DFT results

DFT (r2SCAN) predicts that K6MgSi8 [I-42m, tetragonal] has a unit cell volume (30 atoms) of 959.4 Å³.
DFT (PBEsol) predicts that stannic oxide (SnO2) [P3221, trigonal] has a unit cell volume of 150.1 Å³, a number of atoms in the cell of 9 and a volume per atom of 16.67 Å³.
SevenNet-l3i5 (machine-learned potential) predicts that NaAgCdSiO4 [I-4, tetragonal] has a volume of the unit cell (16 atoms) of 230.5 Å³.
optB86b-vdW predicts that Sb4SiTe7 [P-3m1, trigonal] has a unit cell volume (12 atoms) of 373.3 Å³.